When LiSrAs [#129] is calculated with SOGGA, the cell volume is 135.5 Å³ and the number of formula units Z is 2.

When Ti6RhTe2 [P-62m] is calculated with r2SCAN, the cell volume (Z = 1) is 160.5 Å³ and the volume per atom is 17.83 Å³.

We ran HSE06 on Cu₂PdZn₄ [#139] and found that its cell volume (14 atoms) is 209.8 Å³.

We ran LAK on SrS2O [Aea2] and found that its cell volume is 376.3 Å³ and its number of formula units Z is 4.

When Ir₅Zn₃ [#65] is calculated with r2SCAN, the cell volume is 224.9 Å³ and the number of formula units Z is 2.

We ran r²SCAN+U on Ba₃Mn₂TaO₉ [#12] and found that its cell volume (Z = 2) is 386.4 Å³.

We ran PBEsol on Ni5SnAs2 [Immm] and found that its cell volume is 211.9 Å³ and its number of formula units Z is 2.

We ran SevenNet-l3i5+D3(BJ) (machine-learned potential) on aluminum monosulfide [#194] and found that its cell volume is 170.4 Å³ and its number of atoms in the cell is 8.

When Cu2GaAlS2Se2 [C2] is calculated with r2SCAN, the cell volume is 320.5 Å³, the number of formula units Z is 2 and the volume per atom is 20.03 Å³.

We ran r2SCAN on CoGe [P6/mmm] and found that its cell volume (6 atoms) is 80.77 Å³.

We ran r2SCAN on GeTaO₄ [#63] and found that its cell volume is 691.7 Å³, its number of formula units Z is 8 and its volume per atom is 14.41 Å³.

When Ni5Si2B [I4/mcm] is calculated with r2SCAN, the cell volume is 321.0 Å³ and the number of formula units Z is 4.

We ran r2SCAN on Co₂Ni₃Zn₂Ga₂Ge₂ [#71] and found that its cell volume is 279.4 Å³, its number of atoms in the cell is 22 and its volume per atom is 12.70 Å³.

We ran r2SCAN on HfRhZn₂ [#35] and found that its cell volume is 126.0 Å³ and its number of atoms in the cell is 8.

When EuCrO3 [Pm-3m] is calculated with PBE, the cell volume is 56.20 Å³ and the number of atoms in the cell is 5.

We ran r2SCAN on B11 TiAu [P4/nmm] and found that its cell volume is 67.32 Å³ and its number of formula units Z is 2.